Within DFT (PBEsol), ScRuGe2 (space group Fm-3m) is found to have a unit cell volume of 247.4 Å³, a number of formula units Z of 4 and a volume per atom of 15.46 Å³.
Within r2SCAN+rVV10, sodium nickel trifluoride (space group Pm-3m) is found to have a unit cell volume (Z = 1) of 59.75 Å³.
tetragonal molybdenum(IV) oxide was studied in PET-OMat-S (machine-learned potential), where its unit-cell volume equals 71.89 Å³ and its number of formula units Z equals 2.
Zn4V2O9 (space group P21) was studied in r2SCAN meta-GGA, where its unit cell volume (60 atoms) equals 721.8 Å³.
La2ScYO6 (space group P21/c) was studied in DFT (PBE), where its unit cell volume (20 atoms) equals 291.6 Å³.
CoFe (space group Imma) was studied in PET-OMat-S (machine-learned potential), where its conventional cell volume (8 atoms) equals 91.35 Å³.
Within PET-OMat-S (machine-learned potential), Ni2GaSb (space group P-6m2) is found to have a unit cell volume (Z = 1) of 63.46 Å³ and a volume per atom of 15.86 Å³.
HgB2GeO6 (space group R-3) was studied in r2SCAN meta-GGA, where its unit-cell volume (hexagonal axes) equals 302.8 Å³ and its number of atoms in the cell equals 30.
Within HSE06 hybrid DFT, NaAlSe2 (space group I4/mcm) is found to have a unit-cell volume (16 atoms) of 370.1 Å³.
K2Mo4O13 (space group P-1) was studied in r2SCAN meta-GGA, where its unit cell volume equals 568.9 Å³ and its number of atoms in the cell equals 38.
delafossite copper tantalum nitride was studied in r2SCAN meta-GGA, where its unit-cell volume (hexagonal axes, Z = 3) equals 148.4 Å³ and its volume per atom equals 12.37 Å³.
Within r2SCAN meta-GGA, monoclinic copper germanium sulphide (space group Cc) is found to have a unit-cell volume of 438.7 Å³ and a number of formula units Z of 4.